Calculated properties

When Ti2VSn (space group P4/mmm, no. 123) is calculated with r2SCAN, the formation enthalpy is -0.24 eV per atom.

We ran r2SCAN+U and HSE06 on CaFe2F10 (space group Pc) (remark: signs depend on the cell's orientation) and found that its piezo constant e11 is 0.13 C/m², its piezo constant e12 is 0.01 C/m², its piezo constant e13 is 0.06 C/m², its piezo constant e15 is -0.03 C/m², its piezo constant e24 is -0.03 C/m² and its piezo constant e26 is -0.06 C/m².

We ran r2SCAN on NbMo5 (space group Cmmm) and found that its total e–ph coupling constant is 0.31, its percentage of the electron-phonon coupling constant λ from the three lowest branches is 17 %, its superconducting critical temperature Tc is 0.00 K, its anisotropic superconducting transition temperature is 0.00 K, its phonon-enhanced Sommerfeld coefficient is 9.1 mJ/(K² mol of formula units) and its D(EF) including both spins is 0.49 per eV per atom.

When ScAlN2 (space group P4/mmm) (+1.6% biaxial strain in the (001) plane) is calculated with PET-MAD-S 1.6 (machine-learned potential), the minimum optical phonon frequency ω_min at the Γ point (imaginary modes negative) is 79.41 1/cm.

When Hf10Ga6N (space group P-31m, no. 162) is calculated with r2SCAN, the bulk modulus is 138 GPa.

When MgPtCl6 (space group C2/m, no. 12) is calculated with r2SCAN+rVV10 shifted to the HSE06 gap, the nb(589 nm) is 2.17, the refractive index at 589 nm for light polarized at 54° to a is 2.21 and the refractive index at 589 nm at 34° to the c axis is 2.28.

We ran HSE06 on C11H11NO3S2 (space group P-1, no. 2) and found that its calculated direct gap Eg^dir is 2.57 eV and its calculated fundamental gap including spin–orbit effects is 2.57 eV.

When a F vacancy defect (VF) in Na2CaZrSi2O7F2 (space group P2_1/c, no. 14) (crystallographic site 4e, x/a = 0.13, y/b = 0.61, z/c = 0.52) is calculated with r2SCAN with HSE06 band edges (remark: further charges may be stable), the 0–0 transition energy for hole capture starting from charge state 0 is 5.34 eV, the dFC (hole capture, initial charge state 0) is 1.24 eV, the mean phonon energy Eph for capture of a hole by the 0 charge state is 53 meV, the lower bound to the Huang-Rhys S factor for hole capture at a centre in charge state 0 is 23.5, the classical NMP hole-capture barrier (initial charge state 0) is 3.40 eV and the Eem (radiative h⁺ capture, initial charge 0) is 4.10 eV.